{"formula": "Al2B2P3As", "sg": "P3m1", "xc": "HISS", "unit cell volume [Å³]": 129.4, "number of formula units Z": 1}
{"formula": "HfH2S2", "sg": "C2/m", "xc": "rev-vdW-DF2", "unit cell volume [Å³]": 197.5, "number of formula units Z": 2}
{"formula": "Cd3Pd4", "sg": "R-3", "xc": "PET-OMAD-S (machine-learned potential)", "unit cell volume (hexagonal axes) [Å³]": 683.1, "number of formula units Z": 6, "volume per atom [Å³]": 16.26}
{"formula": "PdIr2Zr", "sg": "P4/mmm", "xc": "r²SCAN", "unit cell volume (4 atoms) [Å³]": 62.40}
{"formula": "ZnLi3RbO3", "sg": "Cmme", "xc": "r²SCAN", "unit cell volume (Z = 4) [Å³]": 378.9, "volume per atom [Å³]": 11.84}
{"formula": "Zn3Mn2V5", "sg": "Pmm2", "xc": "r²SCAN", "unit cell volume (Z = 8) [Å³]": 1085}
{"formula": "IrSbTe", "sg": "Pmn2_1", "xc": "r2SCAN+rVV10", "unit cell volume (6 atoms) [Å³]": 137.8}
{"formula": "Yb2BiO2(AsO4)", "sg": "Cmc21", "xc": "r²SCAN", "unit cell volume [Å³]": 593.6, "number of formula units Z": 4}
{"formula": "SrZn4S5", "sg": "R-3m", "xc": "GGA-PBEsol", "unit cell volume (hexagonal axes) [Å³]": 530.5, "number of atoms in the cell": 30}
{"formula": "iron trigallide", "sg": "P4_2/mnm", "xc": "BEEF-vdW", "unit cell volume (Z = 4) [Å³]": 263.2}
{"formula": "Ti4InSbN2", "sg": "P-6m2", "xc": "MACE-MPA-0 (machine-learned potential)", "unit cell volume [Å³]": 116.1, "number of formula units Z": 1, "volume per atom [Å³]": 14.51}
{"formula": "ordered In0.4Ga0.6N", "sg": "R-3m", "xc": "CHGNet 0.3.0 (machine-learned potential)", "unit cell volume (hexagonal axes, 30 atoms) [Å³]": 330.5, "volume per atom [Å³]": 11.02}